Simulation summary

Formula & Symmetry & System & Functional & d_max from Zn to its first coordination shell [Å] & ⟨ε⊥⟩ [%] \\
\hline
Zn2Cd4MgTe7 & Imm2 & uniaxially strained by +2% along [100] & r2SCAN & 2.701 & -0.634 \\